Calculated properties

K₂TlAlO₄ (I4̄, #82) by r2SCAN meta-GGA => conduction-band effective mass 0.55 m_e
Hg₂AsF₆ (P321, #150) by r²SCAN+rVV10 => total magnetic moment per atom 0.0 Bohr magnetons per atom
Mg₃MoP₄ (Pmn2₁, #31), +1% strain along the [100] axis, no transverse cell relaxation by r2SCAN meta-GGA => strain energy per atom 0.609 meV atom⁻¹, tension-positive uniaxial stress 0.836 GPa
HfTiNb₆ (Cmmm, #65) by PBEsol+DMFT => largest paramagnetic-state d-shell local moment at long times 0.267 μB, largest instantaneous d-shell magnetic moment 1.762 μB, quasi-particle mass in units of the bare band mass 1.134
Sr₄Ca₃MnO₈ (R3̄m, #166) by r²SCAN+U => me* in the ab plane 0.65 m_e, electron effective mass along c 0.68 m_e
SmDyBr3 (C2/m) by r²SCAN+rVV10 shifted to the HSE06 gap => long-wavelength refractive index 2.76, clamped-ion dielectric permittivity ε(∞) 7.60, RI at 589 nm 2.34, long-wavelength Δn 0.291, birefringence at a wavelength of 589 nm 0.965, direct absorption onset at α = 1 μm⁻¹ 1.29 eV
TlY(SO₄)₂ (P3̄m1, #164) by r²SCAN shifted to the HSE06 gap => index of refraction at 589 nm for light polarized perpendicular to the c-axis 1.63, index of refraction for c-polarized light (589 nm) 1.65
MgF₂ (magnesium fluoride) (Pbcn, #60), holes by HSE06 + spin-orbit coupling (remark: The holes are so heavy that they may hop rather than move in bands, which the calculation assumes) => largest ratio of power factor to scattering time at 300 K 18 ×10¹⁰ W/(m K² s), largest ratio of power factor to scattering time at 600 K 27 ×10¹⁰ W/(m K² s), largest ratio of power factor to scattering time at 900 K 29 ×10¹⁰ W/(m K² s)